Computed values

1. HfZrO4 (Cmmm), In on Zr's site, in the growth that favours it most: r2SCAN with HSE06 band edges (remark: further charges may be stable) midgap formation energy -0.17 eV
2. hexagonal Ag1 Ba1 Sb1 (P6₃/mmc), Agᵢ defect, growth conditions giving the lowest defect formation energy: r2SCAN+rVV10 with HSE06 band edges midgap formation energy 1.76 eV